Within PBEsol, Hf2VIn (space group P4/mmm, tetragonal) is found to have a unit cell volume (4 atoms) of 76.69 Å³.
Within PBE, Gd3SbO3 (space group C2/m, monoclinic) is found to have a unit cell volume (Z = 4) of 549.1 Å³ and a volume per atom of 19.61 Å³.
Within PBEsol, BaGa2Se2Te2 (space group Cccm, orthorhombic) is found to have a unit cell volume of 878.8 Å³ and a number of formula units Z of 4.
Within r2SCAN+rVV10, titanium(IV) oxyhydroxide (TiO(OH)2) (space group Amm2, orthorhombic) is found to have a unit cell volume (12 atoms) of 102.2 Å³.